DFT results

Formula; Space group; Functional; Energy difference ΔE with respect to the I4/mmm phase [meV/atom]
L12 titanium trialuminide; Pm-3m; RPA@r2SCAN; 32.71